When WMoAl2 (Pm) is calculated with PBEsol, the longitudinal sound velocity v_l (polycrystalline) is 5.807 km s⁻¹, the polycrystalline shear wave velocity is 3.064 km s⁻¹ and the Θ_D (elastic) is 413.8 K. We ran LDA on MgCd3SeTeS2 (Amm2) and found that its longitudinal sound velocity v_l (polycrystalline) is 3.960 km s⁻¹, its polycrystalline shear wave velocity is 1.811 km s⁻¹ and its Θ_D (elastic) is 204.2 K.